Computed values

| crystal | symmetry | case | method | result |
|---|---|---|---|---|
| Ga1 In2 Rh2 | No. 127 | - | r2SCAN | real part of the dielectric function at 633 nm 2.3; imaginary part of the dielectric constant at a wavelength of 633 nm 17 |
| Cu1 Mn1 Nb1 S4 | No. 74 | - | r2SCAN | max. atomic-sphere spin moment m_s 3.95 Bohr magnetons; average spin splitting within 1 eV below the valence band maximum 0.110 eV; mean spin-splitting energy over the first 1 eV of the unoccupied bands 0.096 eV; maximum current spin polarization 33 %; ΔE (lowest non-altermagnetic order minus lowest altermagnetic order) 9.1 meV per magnetic atom |
| C6H4N2O7 | No. 4 | - | r2SCAN+rVV10 | first-order pressure coefficient of the electronic gap -56.4 meV/GPa; theoretical band gap volume deformation potential 1.13 eV; theoretical a_V (lowest direct gap) 1.16 eV; bulk modulus (K) 20.0 GPa |
| O2 Sb2 Se3 Sr2 | No. 12 | - | r2SCAN | magnitude of e²qQ/h at the Sb site 293 MHz; frequency of the uppermost Sb NQR line 87.8 MHz; oxygen electric field gradient (V_zz) 8.77 ×10²¹ V/m²; asymmetry parameter η of the O EFG tensor 0.03; magnitude of e²qQ/h at the O site 5.43 MHz; frequency of the uppermost O NQR line 1.63 MHz |
| O1 Sc3 Y1 | No. 14 | - | r2SCAN | V/N 21 A^3/atom |
| Ag2 Ba1 S1 Se3 Ti1 | No. 1 | holes | HSE06 + spin-orbit coupling | absolute Seebeck coefficient S(T = 300 K) at doping level N = 1e+18 cm⁻³ 388 μV K⁻¹; absolute Seebeck coefficient S(T = 300 K) at doping level N = 1e+19 cm⁻³ 198 μV K⁻¹; absolute Seebeck coefficient S(T = 300 K) at doping level N = 1e+20 cm⁻³ 63 μV K⁻¹ |
| O6 Te2 Ti1 | No. 14 | - | r2SCAN | E(VB) − E(VB−1) 0.00 eV |
| norbergite-type Fe3BO6 | - | - | r2SCAN+U | ⟨V_Bader⟩(Fe) 7.7 Å³; ⟨V_Bader⟩(B) 1.2 Å³; ⟨V_Bader⟩(O) 12.0 Å³ |